Calculated properties

Formula	Symmetry	Case	Method	Remark	Result
triclinic VZn₂BiO₆	P-1	zinc-on-bismuth antisite (Zn(Bi))	r2SCAN with HSE06 band edges	-	ZPL of the conduction-band-to-defect transition (initial charge state 0) 2.81 eV; reorganisation energy λ for electron capture by a centre of charge 0 0.68 eV; mean phonon energy of the q → q − 1 electron-capture transition with q = 0 51 meV; classical barrier height E_b for radiationless electron capture at defect charge 0 1.65 eV; vertical emission energy for radiative electron capture by the 0 state 2.12 eV; emission linewidth at room temperature for electron capture by the 0 charge state 0.51 eV
PbTi3O7	P21/m	interstitial O	r2SCAN with HSE06 band edges	further charges may be stable	ZPL of the conduction-band-to-defect transition (initial charge state 0) 1.69 eV; reorganisation energy λ for electron capture by a centre of charge 0 0.96 eV; mean phonon energy of the q → q − 1 electron-capture transition with q = 0 55 meV; lower bound on the Huang–Rhys factor S for electron capture in charge state 0 17.5; classical barrier height E_b for radiationless electron capture at defect charge 0 0.14 eV; vertical emission energy for radiative electron capture by the 0 state 0.73 eV
double perovskite YBa₂SbO₆	-	nitrogen on the oxygen site (N(O))	r2SCAN with HSE06 band edges	-	ZPL of the conduction-band-to-defect transition (initial charge state 0) 3.49 eV; reorganisation energy λ for electron capture by a centre of charge 0 1.11 eV; mean phonon energy of the q → q − 1 electron-capture transition with q = 0 50 meV; lower bound on the Huang–Rhys factor S for electron capture in charge state 0 21.9; vertical emission energy for radiative electron capture by the 0 state 2.38 eV
monoclinic MgSrB₂O₅	P2₁/c	aluminum on the magnesium site (Al(Mg))	r2SCAN with HSE06 band edges	-	zero-phonon line for hole capture in charge state -1 4.99 eV; d_FC (hole capture, initial charge state -1) 2.15 eV; mean energy of the phonons coupled to hole capture by a centre of charge -1 99 meV; S (Huang–Rhys, lower bound) for h⁺ capture at q = -1 21.8; classical barrier for nonradiative hole capture in charge state -1 0.94 eV; luminescence band maximum for radiative capture of a hole by the defect with charge -1 2.84 eV
monoclinic SrSeO₃	P2₁/c	interstitial hydrogen atom (Hᵢ)	r2SCAN+rVV10 with HSE06 band edges	further charges may be stable	zero-phonon line for hole capture in charge state -1 3.29 eV; d_FC (hole capture, initial charge state -1) 1.29 eV; mean energy of the phonons coupled to hole capture by a centre of charge -1 52 meV; classical barrier for nonradiative hole capture in charge state -1 0.78 eV; luminescence band maximum for radiative capture of a hole by the defect with charge -1 2.00 eV; FWHM at room temperature of the luminescence from hole capture by a centre of charge -1 0.70 eV
tetragonal scheelite VBiO₄	I4₁/a	lead on the bismuth site (Pb(Bi))	r2SCAN with HSE06 band edges	-	ZPL of the conduction-band-to-defect transition (initial charge state 0) 2.50 eV; reorganisation energy λ for electron capture by a centre of charge 0 0.60 eV; mean phonon energy of the q → q − 1 electron-capture transition with q = 0 64 meV; lower bound on the Huang–Rhys factor S for electron capture in charge state 0 9.4; classical barrier height E_b for radiationless electron capture at defect charge 0 1.51 eV; vertical emission energy for radiative electron capture by the 0 state 1.90 eV
tetragonal PbO	-	vanadium on the lead site	r2SCAN+rVV10 with HSE06 band edges	further charges may be stable	ZPL of the conduction-band-to-defect transition (initial charge state +2) 1.07 eV; reorganisation energy λ for electron capture by a centre of charge +2 0.71 eV; mean phonon energy of the q → q − 1 electron-capture transition with q = +2 52 meV; lower bound on the Huang–Rhys factor S for electron capture in charge state +2 13.8; classical barrier height E_b for radiationless electron capture at defect charge +2 0.04 eV
trigonal In₂TeO₆	P321	magnesium on the indium site (Mg(In)), site 3f at 0.71 0 0.5	r2SCAN with HSE06 band edges	further charges may be stable	ZPL of the conduction-band-to-defect transition (initial charge state 0) 1.80 eV; reorganisation energy λ for electron capture by a centre of charge 0 1.13 eV; mean phonon energy of the q → q − 1 electron-capture transition with q = 0 52 meV; lower bound on the Huang–Rhys factor S for electron capture in charge state 0 21.6; classical barrier height E_b for radiationless electron capture at defect charge 0 0.10 eV; vertical emission energy for radiative electron capture by the 0 state 0.67 eV
beta-Si₃N₄	-	boron on the silicon site (B(Si))	r2SCAN with HSE06 band edges	-	ZPL of the conduction-band-to-defect transition (initial charge state 0) 4.74 eV; reorganisation energy λ for electron capture by a centre of charge 0 0.81 eV; mean phonon energy of the q → q − 1 electron-capture transition with q = 0 93 meV; lower bound on the Huang–Rhys factor S for electron capture in charge state 0 8.7; classical barrier height E_b for radiationless electron capture at defect charge 0 4.80 eV; vertical emission energy for radiative electron capture by the 0 state 3.94 eV
orthorhombic SnHfS₃	Pnma	vanadium on the hafnium site	r2SCAN+rVV10 with HSE06 band edges	-	ZPL of the conduction-band-to-defect transition (initial charge state 0) 1.16 eV; reorganisation energy λ for electron capture by a centre of charge 0 0.29 eV; mean phonon energy of the q → q − 1 electron-capture transition with q = 0 33 meV; lower bound on the Huang–Rhys factor S for electron capture in charge state 0 8.7; classical barrier height E_b for radiationless electron capture at defect charge 0 0.67 eV; vertical emission energy for radiative electron capture by the 0 state 0.87 eV
Cu2HgSiSe2S2	Fmm2	V on Cu's site	r2SCAN with HSE06 band edges	further charges may be stable	ZPL of the conduction-band-to-defect transition (initial charge state +2) 0.71 eV; reorganisation energy λ for electron capture by a centre of charge +2 0.24 eV; mean phonon energy of the q → q − 1 electron-capture transition with q = +2 30 meV; classical barrier height E_b for radiationless electron capture at defect charge +2 0.23 eV; vertical emission energy for radiative electron capture by the +2 state 0.47 eV; emission linewidth at room temperature for electron capture by the +2 charge state 0.28 eV
MgInAlTe4	I-4	Li on Mg's site	r2SCAN+rVV10 with HSE06 band edges	further charges may be stable	ZPL of the conduction-band-to-defect transition (initial charge state 0) 1.83 eV
Ga2SiS	I-42d	Mg on Ga's site	r2SCAN with HSE06 band edges	-	ZPL of the conduction-band-to-defect transition (initial charge state 0) 1.35 eV; reorganisation energy λ for electron capture by a centre of charge 0 0.25 eV; mean phonon energy of the q → q − 1 electron-capture transition with q = 0 34 meV; lower bound on the Huang–Rhys factor S for electron capture in charge state 0 7.3; classical barrier height E_b for radiationless electron capture at defect charge 0 1.23 eV; vertical emission energy for radiative electron capture by the 0 state 1.10 eV
Ga4SnS7	Pc	Ga vacancy, site 2a at 0.5 0.07 0.0	r2SCAN with HSE06 band edges	further charges may be stable	ZPL of the conduction-band-to-defect transition (initial charge state -2) 1.33 eV; reorganisation energy λ for electron capture by a centre of charge -2 0.57 eV; mean phonon energy of the q → q − 1 electron-capture transition with q = -2 28 meV; lower bound on the Huang–Rhys factor S for electron capture in charge state -2 20.5; classical barrier height E_b for radiationless electron capture at defect charge -2 0.26 eV; vertical emission energy for radiative electron capture by the -2 state 0.77 eV
orthorhombic MgSiO₃	Pbca	aluminum on the silicon site (Al(Si)), site 8c at 0.2 0.03 0.84	r2SCAN with HSE06 band edges	-	ZPL of the conduction-band-to-defect transition (initial charge state 0) 5.20 eV; mean phonon energy of the q → q − 1 electron-capture transition with q = 0 81 meV; vertical emission energy for radiative electron capture by the 0 state 4.06 eV
trigonal Mg₂Na₁₄Te₉	P-3	nitrogen on the tellurium site (N(Te)), site 6g at 0.05 0.69 0.66	r2SCAN+rVV10 with HSE06 band edges	-	zero-phonon line for hole capture in charge state -1 1.57 eV; d_FC (hole capture, initial charge state -1) 0.64 eV; mean energy of the phonons coupled to hole capture by a centre of charge -1 27 meV; S (Huang–Rhys, lower bound) for h⁺ capture at q = -1 23.8; classical barrier for nonradiative hole capture in charge state -1 0.34 eV; luminescence band maximum for radiative capture of a hole by the defect with charge -1 0.93 eV
rhombohedral AlGa₄Sb₅	R3m	antimony-on-aluminum antisite (Sb(Al))	r2SCAN+rVV10 with HSE06 band edges	further charges may be stable	ZPL of the conduction-band-to-defect transition (initial charge state +2) 0.75 eV; reorganisation energy λ for electron capture by a centre of charge +2 0.09 eV; mean phonon energy of the q → q − 1 electron-capture transition with q = +2 22 meV; lower bound on the Huang–Rhys factor S for electron capture in charge state +2 4.0; classical barrier height E_b for radiationless electron capture at defect charge +2 1.23 eV; vertical emission energy for radiative electron capture by the +2 state 0.66 eV
Na2Ta4O11	R-3c	Ta vacancy, site 6b at 0 0 0	r2SCAN with HSE06 band edges	-	ZPL of the conduction-band-to-defect transition (initial charge state -1) 2.75 eV; reorganisation energy λ for electron capture by a centre of charge -1 1.54 eV; mean phonon energy of the q → q − 1 electron-capture transition with q = -1 90 meV; classical barrier height E_b for radiationless electron capture at defect charge -1 0.24 eV; vertical emission energy for radiative electron capture by the -1 state 1.22 eV; emission linewidth at room temperature for electron capture by the -1 charge state 0.90 eV
cubic perovskite CsCaF3	Pm-3m	F vacancy	r2SCAN with HSE06 band edges	-	zero-phonon line for hole capture in charge state 0 6.79 eV; mean energy of the phonons coupled to hole capture by a centre of charge 0 34 meV; luminescence band maximum for radiative capture of a hole by the defect with charge 0 5.43 eV
Ruddlesden–Popper TiNdNaO₄	P4/nmm	cobalt on the titanium site (Co(Ti))	r2SCAN with HSE06 band edges	further charges may be stable; The perfect crystal gains by a distortion that a defect or a carrier set off in another calculation, so it is probably unstable at 0 K, and these numbers are for the undistorted form	ZPL of the conduction-band-to-defect transition (initial charge state +1) 3.05 eV
tetragonal Cu₂AgPS₄	I-42m	strontium on the silver site (Sr(Ag))	r2SCAN with HSE06 band edges	-	zero-phonon line for hole capture in charge state -1 1.66 eV; d_FC (hole capture, initial charge state -1) 0.32 eV; mean energy of the phonons coupled to hole capture by a centre of charge -1 24 meV; S (Huang–Rhys, lower bound) for h⁺ capture at q = -1 13.5; classical barrier for nonradiative hole capture in charge state -1 1.41 eV; luminescence band maximum for radiative capture of a hole by the defect with charge -1 1.34 eV
monoclinic K₄B₁₀O₁₉H₄	C2/c	beryllium on the boron site (Be(B)), site 8f at 0.04 0.34 0.83	r2SCAN with HSE06 band edges	further charges may be stable	ZPL of the conduction-band-to-defect transition (initial charge state 0) 5.23 eV; mean phonon energy of the q → q − 1 electron-capture transition with q = 0 125 meV; vertical emission energy for radiative electron capture by the 0 state 3.64 eV; emission linewidth at room temperature for electron capture by the 0 charge state 1.06 eV
tetragonal YPO₄	-	carbon on the oxygen site (C(O))	r2SCAN with HSE06 band edges	further charges may be stable	zero-phonon line for hole capture in charge state -1 4.14 eV; d_FC (hole capture, initial charge state -1) 1.08 eV; mean energy of the phonons coupled to hole capture by a centre of charge -1 83 meV; S (Huang–Rhys, lower bound) for h⁺ capture at q = -1 13.1; classical barrier for nonradiative hole capture in charge state -1 2.15 eV; luminescence band maximum for radiative capture of a hole by the defect with charge -1 3.05 eV
MoO3	Pna21	Sb on Mo's site	r2SCAN with HSE06 band edges	-	ZPL of the conduction-band-to-defect transition (initial charge state 0) 2.00 eV; reorganisation energy λ for electron capture by a centre of charge 0 1.11 eV; mean phonon energy of the q → q − 1 electron-capture transition with q = 0 50 meV; lower bound on the Huang–Rhys factor S for electron capture in charge state 0 22.1; classical barrier height E_b for radiationless electron capture at defect charge 0 0.18 eV; vertical emission energy for radiative electron capture by the 0 state 0.89 eV
Li8N2Se	I41md	Fe on Li's site, site 4a at 0 0 0.42	r2SCAN with HSE06 band edges	-	zero-phonon line for hole capture in charge state 0 1.62 eV; d_FC (hole capture, initial charge state 0) 0.60 eV; mean energy of the phonons coupled to hole capture by a centre of charge 0 54 meV; S (Huang–Rhys, lower bound) for h⁺ capture at q = 0 11.2; classical barrier for nonradiative hole capture in charge state 0 0.43 eV; luminescence band maximum for radiative capture of a hole by the defect with charge 0 1.02 eV
alpha-AlF3	R-3c	interstitial Ta	r2SCAN with HSE06 band edges	-	ZPL of the conduction-band-to-defect transition (initial charge state +3) 5.72 eV; mean phonon energy of the q → q − 1 electron-capture transition with q = +3 42 meV